First-principles data

- HfAuCuZn (F-43m): PET-OMat-S (machine-learned potential) volume of the conventional unit cell 261.8 Å³, number of formula units Z 4
- hafnium(IV) selenide (#194): r2SCAN+rVV10 volume of the conventional unit cell (Z = 2) 151.8 Å³
- H (Pa-3): PBEsol+D3 (remark: doubtful: the pseudopotential, basis or grid may have caused an error) volume of the conventional unit cell (8 atoms) 66.03 Å³
- Hg2ZnTeSe2 (#36): r2SCAN meta-GGA volume of the conventional unit cell (24 atoms) 697.4 Å³
- VMo (P4/nmm): r2SCAN meta-GGA volume of the conventional unit cell 57.37 Å³, number of formula units Z 2, volume per atom 14.34 Å³
- YTaP2Cl2 (P-6m2): rev-vdW-DF2 volume of the conventional unit cell (6 atoms) 123.3 Å³, volume per atom 20.55 Å³
- Al2CuPtCo2 (#115): EAM (force field) (remark: doubtful: it relaxed to a cell whose proportions differ from the given one's by over 8%) volume of the conventional unit cell 93.24 Å³, number of atoms in the cell 6, volume per atom 15.54 Å³
- ScBiS3 (#160): vdW-DF-cx volume of the conventional unit cell (hexagonal axes) 346.8 Å³, number of formula units Z 3, volume per atom 23.12 Å³